Simulation summary

r²SCAN gives hexagonal HfAuZn [P63/mmc] an energy above hull (E_hull) of 20 meV/atom, a crystal binding energy relative to isolated atoms of 4.20 eV/atom, a density of states at the Fermi level of 0.51 per eV per atom, a Sommerfeld constant without mass enhancement of 3.63 mJ/(mol K²), a density ρ of 14.14 g/cc and a ΔH_f (incl. SOC) of -0.480 eV/atom.
r²SCAN gives cubic YMgRhCu [F-43m] an energy above hull (E_hull) of 111 meV/atom, a crystal binding energy relative to isolated atoms of 4.20 eV/atom, a density of states at the Fermi level of 0.64 per eV per atom, a Sommerfeld constant without mass enhancement of 6.04 mJ/(mol K²) and a density ρ of 6.48 g/cc.
r²SCAN+rVV10 predicts that trigonal Rb3Ag2SnCl9 [P-3m1] has an energy above hull (E_hull) of 49 meV/atom, a crystal binding energy relative to isolated atoms of 3.14 eV/atom, a density of states at the Fermi level of 0.06 per eV per atom, a Sommerfeld constant without mass enhancement of 2.0 mJ/(mol K²), a density ρ of 3.63 g/cc and a ΔH_f (incl. SOC) of -1.535 eV/atom.
r²SCAN gives tetragonal YRhCu2 [I4/mmm] an energy above hull (E_hull) of 112 meV/atom, a crystal binding energy relative to isolated atoms of 4.68 eV/atom, a density of states at the Fermi level of 0.25 per eV per atom, a Sommerfeld constant without mass enhancement of 2.32 mJ/(mol K²) and a density ρ of 8.49 g/cc.
r²SCAN gives orthorhombic V2RuB2 [Cmmm] an energy above hull (E_hull) of 12 meV/atom, a crystal binding energy relative to isolated atoms of 6.33 eV/atom, a density of states at the Fermi level of 0.61 per eV per atom, a Sommerfeld constant without mass enhancement of 7.20 mJ/(mol K²) and a density ρ of 7.52 g/cc.
r²SCAN+rVV10 gives half-Heusler LaPtBi an energy above hull (E_hull) of 0.0 meV/atom, a crystal binding energy relative to isolated atoms of 5.45 eV/atom, a density of states at the Fermi level of 0.005 per eV per atom, a Sommerfeld constant without mass enhancement of 0.033 mJ/(mol K²), a density ρ of 10.96 g/cc and a ΔH_f (incl. SOC) of -1.095 eV/atom.
r²SCAN gives orthorhombic Zr2Zn3 [Cmcm] an energy above hull (E_hull) of 44 meV/atom, a crystal binding energy relative to isolated atoms of 3.47 eV/atom, a density of states at the Fermi level of 0.69 per eV per atom, a Sommerfeld constant without mass enhancement of 8.15 mJ/(mol K²) and a density ρ of 7.08 g/cc.
r²SCAN+rVV10 gives orthorhombic ReO2Cl3 [Pnnm] a constant-volume heat capacity at 50 K of 40.2 J/(mol K), a constant-volume heat capacity at 100 K of 75.0 J/(mol K), a constant-volume heat capacity at 200 K of 109.8 J/(mol K), a constant-volume heat capacity at 298 K of 124.2 J/(mol K), a constant-volume heat capacity at 600 K of 140.4 J/(mol K) and a constant-volume heat capacity at 1000 K of 145.8 J/(mol K).
r²SCAN gives SrRhO3 [Pnma] an energy above hull (E_hull) of 19 meV/atom, a crystal binding energy relative to isolated atoms of 4.99 eV/atom, a density of states at the Fermi level of 0.41 per eV per atom, a Sommerfeld constant without mass enhancement of 4.85 mJ/(mol K²) and a density ρ of 6.53 g/cc.
PBEsol+DMFT predicts that tetragonal TiPtAg [I4mm] has a Sommerfeld coefficient of 4.242 mJ/(mol K²).
PBEsol+DMFT predicts that trigonal V3MoSe2Te6 [P3m1] has a Sommerfeld coefficient of 59.20 mJ/(mol K²).
r²SCAN gives tetragonal BaCa4Zn [P4/mmm] an energy above hull (E_hull) of 34 meV/atom, a crystal binding energy relative to isolated atoms of 2.02 eV/atom, a density of states at the Fermi level of 0.73 per eV per atom, a Sommerfeld constant without mass enhancement of 10.26 mJ/(mol K²) and a density ρ of 2.54 g/cc.
r²SCAN gives tetragonal BaAl4Sb2O12 [I4/m] a S_vib at 50 K of 15 J/(mol K), a S_vib at 100 K of 55 J/(mol K), a S_vib at 200 K of 163 J/(mol K), a S_vib at 298 K of 276 J/(mol K), a S_vib at 600 K of 543 J/(mol K) and a S_vib at 1000 K of 770 J/(mol K).
r²SCAN gives hexagonal ZrRhGa [P-62m] an energy above hull (E_hull) of 0.0 meV/atom, a crystal binding energy relative to isolated atoms of 5.55 eV/atom, a density of states at the Fermi level of 0.59 per eV per atom, a Sommerfeld constant without mass enhancement of 4.17 mJ/(mol K²) and a density ρ of 8.65 g/cc.
r²SCAN gives orthorhombic Sr2RhCuAl4 [Amm2] an energy above hull (E_hull) of 7 meV/atom, a crystal binding energy relative to isolated atoms of 3.92 eV/atom, a density of states at the Fermi level of 0.42 per eV per atom, a Sommerfeld constant without mass enhancement of 8.00 mJ/(mol K²) and a density ρ of 4.29 g/cc.
r²SCAN gives tetragonal MnFe3Si8 [P4/mmm] an energy above hull (E_hull) of 67 meV/atom, a crystal binding energy relative to isolated atoms of 4.75 eV/atom, a density of states at the Fermi level of 0.33 per eV per atom, a Sommerfeld constant without mass enhancement of 9.5 mJ/(mol K²) and a density ρ of 4.99 g/cc.
r²SCAN gives tetragonal SrLa4 [I4/mmm] an energy above hull (E_hull) of 29 meV/atom, a crystal binding energy relative to isolated atoms of 3.48 eV/atom, a density of states at the Fermi level of 1.07 per eV per atom, a Sommerfeld constant without mass enhancement of 12.65 mJ/(mol K²) and a density ρ of 5.10 g/cc.
r²SCAN gives tetragonal HfZrC2 [P4/mmm] a constant-volume heat capacity at 50 K of 9.6 J/(mol K), a constant-volume heat capacity at 100 K of 30.0 J/(mol K), a constant-volume heat capacity at 200 K of 58.8 J/(mol K), a constant-volume heat capacity at 298 K of 75.2 J/(mol K), a constant-volume heat capacity at 600 K of 92.4 J/(mol K) and a constant-volume heat capacity at 1000 K of 96.8 J/(mol K).
r²SCAN gives cubic Sc2AgAu [Fm-3m] an energy above hull (E_hull) of 14 meV/atom, a crystal binding energy relative to isolated atoms of 4.17 eV/atom, a density of states at the Fermi level of 0.61 per eV per atom, a Sommerfeld constant without mass enhancement of 5.76 mJ/(mol K²), a density ρ of 8.38 g/cc and a ΔH_f (incl. SOC) of -0.602 eV/atom.
r²SCAN gives orthorhombic Ca2ScIn3 [Cmmm] an energy above hull (E_hull) of 38 meV/atom, a crystal binding energy relative to isolated atoms of 3.10 eV/atom, a density of states at the Fermi level of 0.46 per eV per atom, a Sommerfeld constant without mass enhancement of 6.48 mJ/(mol K²) and a density ρ of 4.99 g/cc.
r²SCAN predicts that rhombohedral Co2IrPd [R-3m] has an energy above hull (E_hull) of 89 meV/atom, a crystal binding energy relative to isolated atoms of 5.09 eV/atom, a density of states at the Fermi level of 1.03 per eV per atom, a Sommerfeld constant without mass enhancement of 9.72 mJ/(mol K²), a density ρ of 13.29 g/cc and a ΔH_f (incl. SOC) of 0.077 eV/atom.
r²SCAN predicts that orthorhombic CePtGe [Pmmn] has an energy above hull (E_hull) of 0.0 meV/atom, a crystal binding energy relative to isolated atoms of 5.68 eV/atom, a density of states at the Fermi level of 0.78 per eV per atom, a Sommerfeld constant without mass enhancement of 5.55 mJ/(mol K²), a density ρ of 10.82 g/cc and a ΔH_f (incl. SOC) of -1.158 eV/atom.
r²SCAN gives orthorhombic SrLaIn4 [Imm2] an energy above hull (E_hull) of 39 meV/atom, a crystal binding energy relative to isolated atoms of 3.16 eV/atom, a density of states at the Fermi level of 0.55 per eV per atom, a Sommerfeld constant without mass enhancement of 7.80 mJ/(mol K²) and a density ρ of 6.52 g/cc.
PBEsol, harmonic, at constant volume predicts that orthorhombic SrLaAu3 [Cmcm] has a PBEsol harmonic phonon heat capacity C_V at 298 K of 123.0 J/(mol K).